According to r2SCAN+rVV10, rhombohedral La₈Ir₃Te₄Se in R-3m has an energy above hull of 17 meV/atom, a cohesive energy of 5.82 eV/atom, a states at Fermi level of 0.68 per eV per atom, an unenhanced Sommerfeld coefficient of 25.6 mJ/(mol K²), a density of 7.73 g/cm³ and a formation energy with spin-orbit coupling of -1.470 eV/atom.
According to DFT-r2SCAN, tetragonal Ni₅AuAl₄ in P4/mmm has an energy above hull of 27 meV/atom, a cohesive energy of 4.64 eV/atom, a states at Fermi level of 0.45 per eV per atom, an unenhanced Sommerfeld coefficient of 10.5 mJ/(mol K²), a density of 8.17 g/cm³ and a formation energy with spin-orbit coupling of -0.537 eV/atom.
According to DFT-r2SCAN, HfZn2 in P63/mmc has an energy above hull of 0.0 meV/atom, a cohesive energy of 3.39 eV/atom, a states at Fermi level of 0.22 per eV per atom, an unenhanced Sommerfeld coefficient of 1.53 mJ/(mol K²), a density of 10.34 g/cm³ and a formation energy with spin-orbit coupling of -0.286 eV/atom. In experiments on HfZn2 (MgCu2 type, Fd-3m), the Sommerfeld coefficient is 19.8 mJ/(mol K²) (low-temperature heat capacity).
At the DFT-r2SCAN level, cubic ScO in Fm-3m shows an energy above hull of 98 meV/atom, a cohesive energy of 6.55 eV/atom, a states at Fermi level of 0.45 per eV per atom, an unenhanced Sommerfeld coefficient of 2.14 mJ/(mol K²) and a density of 4.61 g/cm³.
At the DFT-r2SCAN level, tetragonal LaRh₂Zn₉ in I4₁/amd shows an energy above hull of 10 meV/atom, a cohesive energy of 2.74 eV/atom, a states at Fermi level of 0.42 per eV per atom, an unenhanced Sommerfeld coefficient of 12.0 mJ/(mol K²) and a density of 8.17 g/cm³.
At the DFT-r2SCAN level, Nb6VRu5 in Cmmm shows an energy above hull of 34 meV/atom, a cohesive energy of 6.50 eV/atom, a states at Fermi level of 0.81 per eV per atom, an unenhanced Sommerfeld coefficient of 22.9 mJ/(mol K²) and a density of 9.83 g/cm³.
At the DFT-r2SCAN level, Ca3CuGe3 in C2/m shows an energy above hull of 0.0 meV/atom, a cohesive energy of 3.77 eV/atom, a states at Fermi level of 0.24 per eV per atom, an unenhanced Sommerfeld coefficient of 3.92 mJ/(mol K²) and a density of 4.29 g/cm³.
According to DFT-r2SCAN, Ce2MgPd3Si4 in P-4m2 has an energy above hull of 43 meV/atom, a cohesive energy of 4.88 eV/atom, a states at Fermi level of 0.47 per eV per atom, an unenhanced Sommerfeld coefficient of 11.0 mJ/(mol K²) and a density of 6.62 g/cm³.